Calculated properties

Ti3Co4Si3 (P3m1) / r2SCAN meta-GGA / magnetic moment 0.00 μB per formula unit
VAu4 (I4/m) / DFT (PBE) (remark: not the ground state) / magnetic moment 1.99 μB per formula unit
MgAuAs (P6_3mc) / r2SCAN meta-GGA / magnetic moment 0.00 μB per formula unit
Na3BiO4 (C2/c) / DFT (PBE) / magnetic moment 0.00 μB per formula unit
potassium ferrite (Pbca) / PBE+D3 (remark: in its own antiferromagnetic order) / magnetic moment 0.00 μB per formula unit
LiTa2N3 (Immm) / r2SCAN meta-GGA / magnetic moment 0.00 μB per formula unit
K2LiCoH6 (P-3m1) / r2SCAN meta-GGA / magnetic moment 0.00 μB per formula unit
ScFeBC (P4/nmm) / DFT (PBEsol) / magnetic moment 1.69 μB per formula unit
PdAgAu (I4_1/amd) / r2SCAN meta-GGA / magnetic moment 0.00 μB per formula unit
LuZnSn (P6_3mc) / r2SCAN meta-GGA / magnetic moment 0.00 μB per formula unit
NaTa11B4Bi2 (Pmmn) / r2SCAN meta-GGA / magnetic moment 0.00 μB per formula unit
Mn3FeSn2F12 (C2) / rev-vdW-DF2+U (remark: another spin order may be lower) / magnetic moment 19.00 μB per formula unit
Ag3Be2AuSi2Se8 (P-4) / r2SCAN meta-GGA / magnetic moment 0.00 μB per formula unit
Mn3S2Se (I-4m2) / DFT-LDA (remark: not the ground state) / magnetic moment 14.90 μB per formula unit
LiTiVO4 (P43) / r2SCAN+U / magnetic moment 0.00 μB per formula unit
Cs12LiAg5BiTa5Te20Se4 (F222) / r2SCAN+rVV10 / magnetic moment 0.00 μB per formula unit
scheelite-type scandium vanadate (I4_1/a) / r2SCAN meta-GGA / magnetic moment 0.00 μB per formula unit
MgBeZrSiN4 (Pc) / r2SCAN meta-GGA / magnetic moment 0.00 μB per formula unit
Hg7Zn24GeS32 (Cm) / r2SCANh / magnetic moment 0.00 μB per formula unit
TaVCo (Amm2) / r2SCAN meta-GGA / magnetic moment 0.00 μB per formula unit
Ni2GaSb2 (P-3m1) / r2SCAN meta-GGA / magnetic moment 0.00 μB per formula unit
MgCuHfO4 (Imma) / r2SCAN meta-GGA (remark: another spin order may be lower) / magnetic moment 1.00 μB per formula unit
La3CrIn3Ge2 (P-62m) / r2SCAN meta-GGA / magnetic moment 0.00 μB per formula unit
In3TaTe4 (I-43m) / rev-vdW-DF2 / magnetic moment 0.00 μB per formula unit
Mg4InAsTe4 (Cmc21) / HSE06 hybrid DFT / magnetic moment 0.00 μB per formula unit
BaSO4 (Fm-3m) / HSE06 hybrid DFT / magnetic moment 0.00 μB per formula unit
Co2Rh (Cmcm) / r2SCAN meta-GGA / magnetic moment 4.77 μB per formula unit
CuSe2Br6 (P-1) / r2SCAN+rVV10 / magnetic moment 0.00 μB per formula unit
Mo5Ge3 (P63/mcm) / r2SCANh (remark: in its own antiferromagnetic order) / magnetic moment 0.00 μB per formula unit
MgNi4O8 (R-3m) / r2SCAN meta-GGA / magnetic moment 0.00 μB per formula unit
B2O3 (Pbcn) / r2SCAN meta-GGA / magnetic moment 0.00 μB per formula unit
dhcp iron monohydride / r2SCAN meta-GGA / magnetic moment 2.59 μB per formula unit